Calculated properties

Within r2SCAN meta-GGA, SrYCu2 (space group P4/mmm) is found to have a wavelength (dip in reflectance) of 480 nm and a reflectance (dip in reflectance) of 35 %.
SrMn2P2 (space group I4/mmm) (temperature: 300 K) was studied in r2SCAN meta-GGA, where its frequency below which heat is carried in 100 nm grains (50%) equals 81 cm-1 and its frequency below which heat is carried in 100 nm grains (90%) equals 175 cm-1.
Within r2SCAN meta-GGA, La3Au9In2 (space group Immm) is found to have a mean Bader charge (La) of 1.71 e, a mean Bader charge (Au) of -0.69 e and a mean Bader charge (In) of 0.55 e.
FeBAs2O6 (space group C2/c) was studied in r²SCAN+U+rVV10, where its energy above hull equals 139 meV/atom and its density equals 4.09 g/cm³.
Within r2SCAN meta-GGA, TiNi6In (space group P4/mmm) (using the VNi6In cell parameters) is found to have a mean distance to the nearest neighbour of 2.504 Å and a mean distance from the Ti site to its 12 nearest neighbours of 2.510 Å.
Within r²SCAN+rVV10, Ba8NiAu2 (space group C2/m) is found to have a calculated band gap with spin-orbit coupling of 0.00 eV.
Within RPA+ on r²SCAN's orbitals, Fe interstitial migration in ordered zincblende In0.5Ga0.5As (1+ charge state, unpaired electrons: 3) (remark: The search reached its limit of time before it had tried every likely hop, so a lower path is likelier than usual) is found to have a migration barrier (within the (0 0 1) plane) of 0.36 eV.
Within r²SCAN+rVV10, CaSn2Cl6 (space group P21/c) is found to have a volume of 26.9 Å³/atom.
CaIrPdGe2 (space group I-4m2) was studied in r2SCAN meta-GGA, where its elastic constant (C11) equals 163 GPa, its elastic constant (C12) equals 56.9 GPa, its elastic constant (C13) equals 91.7 GPa, its elastic constant (C33) equals 165 GPa, its elastic constant (C44) equals 53.0 GPa and its elastic constant (C66) equals 19.2 GPa.
Within r2SCAN meta-GGA, BaSr2CaAu (space group P4/mmm) is found to have a daylight through a 10 nm film of 47 %, a width of hyperbolic range of 0.00 eV and a mean interband ε2 from 800 to 2500 nm of 27.
Within r2SCAN meta-GGA, manganese monogermanide (MnGe) (space group P213) (remark: without LO-TO splitting) is found to have a highest zone-center phonon frequency of 272 cm-1.
La2AgP2O (space group C2/m) was studied in r2SCAN meta-GGA, where its hole mass (harmonic mean over directions) equals 0.489 m_e.
orthorhombic NiSi(001) on a trigonal BaMg2P2(10-11) substrate was studied in r²SCAN+rVV10 with HSE06 band edges (remark: this method failed a lab check: a barrier's change between two metals on one substrate), where its electron barrier equals 0.09 eV and its hole barrier equals 1.67 eV.
Sr5B3O9F (space group Cm) was studied in r2SCAN meta-GGA (remark: doubtful), where its hole mass (harmonic mean over directions) equals 3.212 m_e.
O vacancy in M-type LuTaO4 (space group C2/c) (site 8f at 0.25 0.47 0.22, in the growth that favours it most) was studied in r²SCAN with HSE06 band edges, where its formation energy with Fermi level at valence band top (charge +2) equals -5.63 eV, its formation energy with Fermi level at valence band top (charge +1) equals -2.10 eV, its formation energy with Fermi level at valence band top (charge 0) equals 1.73 eV, its formation energy with Fermi level at valence band top (charge -1) equals 6.82 eV and its formation energy with Fermi level at valence band top (charge -2) equals 12.41 eV.
SrMg2Ag4 (space group I4/mmm) was studied in r2SCAN meta-GGA, where its formation energy equals -0.23 eV/atom.
AuBiAs (space group P3m1) was studied in r2SCAN meta-GGA (remark: without LO-TO splitting), where its highest zone-center phonon frequency equals 140 cm-1.
H at an interstitial site in Ag3TaTe4 (space group P-43m) was studied in the study of a defect in DD-RSH-CAM (with r²SCAN's lattice and size correction), where its defect's donor level by DD-RSH-CAM, below the conduction-band bottom equals 1.56 eV, its defect's acceptor level by DD-RSH-CAM, above the valence-band top equals 0.95 eV, its defect's deepest level by DD-RSH-CAM, from the nearer band edge equals 0.95 eV and its formation energy of interstitial H⁺ at the valence-band top, from H2 gas, by DD-RSH-CAM equals 1.35 eV.
Cl on O's site in BiMg2O2(PO4) (space group Pnma) (site 8d at 0.0 0.5 0.83) was studied in r²SCAN with HSE06 band edges, where its transition level above valence band (+1/0) equals 4.11 eV, its transition level below conduction band (+1/0) equals 0.98 eV, its transition level above valence band (0/-1) equals 4.62 eV and its transition level below conduction band (0/-1) equals 0.46 eV.
Within r2SCAN meta-GGA, Ca2Ag4Ga3Sn (space group P-4m2) is found to have a states at the Fermi level per eV per atom of its element (Ca 3d) of 0.45, a states at the Fermi level per eV per atom of its element (Ag 4d) of 0.076, a states at the Fermi level per eV per atom of its element (Ga 4s) of 0.063, a states at the Fermi level per eV per atom of its element (Ga 4p) of 0.65, a states at the Fermi level per eV per atom of its element (Sn 5s) of 0.065 and a states at the Fermi level per eV per atom of its element (Sn 5p) of 0.42.
Within HSE06 hybrid DFT, a Ti-on-Hf antisite defect in Hf2TiS6 (space group C2/m) is found to have a transition level above valence band (0/-1) of 1.30 eV and a transition level below conduction band (0/-1) of 0.01 eV.
Within r²SCAN+rVV10, Sr2GeSbAs (space group P21/m) is found to have a states at the Fermi level of 0.12 per eV per atom.
Within r²SCAN+D4, LaBiTe5 (space group Cmcm) is found to have a formation energy of -0.70 eV/atom.
2H-cuprous chromite (temperature: 600 K) was studied in r²SCAN+U, where its frequency below which heat is carried (50%) equals 111 cm-1 and its frequency below which heat is carried (90%) equals 264 cm-1.